{"formula": "LiNbO2", "sg": "P63/mmc", "case": "-0.75% biaxial strain in the (0001) plane", "xc": "PET-MAD-S 1.6 (machine-learned potential)", "E_strained − E_unstrained [meV/atom]": 1.546, "⟨σ∥⟩ (tension positive) [GPa]": -3.502}